First-principles data

Li2Mg2S3 (R-3m) by r2SCAN+rVV10 => unit cell volume (hexagonal axes, Z = 3) 342.7 Å³, volume per atom 16.32 Å³
A15 Nb3Te by PET-OMAD-S (machine-learned potential) => unit cell volume 143.3 Å³, number of atoms in the cell 8
As4 P1 Sb1 Sc8 Se2 (#12) by PET-MAD-S 1.6 (machine-learned potential) => unit cell volume 669.5 Å³, number of formula units Z 2
C2 Sc1 V1 (#194) by r2SCAN => unit cell volume 84.80 Å³, number of formula units Z 2
ZnSiN2 (P41212) by r2SCAN => unit cell volume (16 atoms) 169.9 Å³
C5 Ti4 (#87) by LDA => unit cell volume 190.8 Å³, number of atoms in the cell 18, volume per atom 10.60 Å³
Cl7 Mo3 S1 (#156) by r2SCAN+U+rVV10 => unit cell volume 261.1 Å³, number of atoms in the cell 11, volume per atom 23.74 Å³
C1 Nb1 Si1 W1 (#25) by MACE-MPA-0 (machine-learned potential) => unit cell volume (Z = 1) 53.75 Å³